Compound	Space group	Method	Remark	Relative energy vs. the C2/c polymorph [meV/atom]
TaMg2N3	C2/m, No. 12	optB86b-vdW	doubtful: it includes the strain energy of another functional's geometry	-33.61